Computed values

HSE06+SOC predicts that n-type carriers in Cd<sub>3</sub>MgTe<sub>4</sub> (I-42m) has a Seebeck coefficient (1e+18 cm⁻³ doping, 300 K) of -234 μV K⁻¹, a Seebeck coefficient (1e+19 cm⁻³ doping, 300 K) of -82 μV K⁻¹ and a Seebeck coefficient (1e+20 cm⁻³ doping, 300 K) of -22 μV K⁻¹. HSE06+SOC predicts that n-type carriers in C<sub>14</sub>H<sub>26</sub>N<sub>2</sub>O<sub>12</sub>Zn (P-1) (remark: The electrons are so heavy that they may hop rather than move in bands, which the calculation assumes) has a Seebeck coefficient (1e+18 cm⁻³ doping, 300 K) of -706 μV K⁻¹, a Seebeck coefficient (1e+19 cm⁻³ doping, 300 K) of -508 μV K⁻¹, a Seebeck coefficient (1e+20 cm⁻³ doping, 300 K) of -308 μV K⁻¹ and a Seebeck coefficient (1e+21 cm⁻³ doping, 300 K) of -96 μV K⁻¹.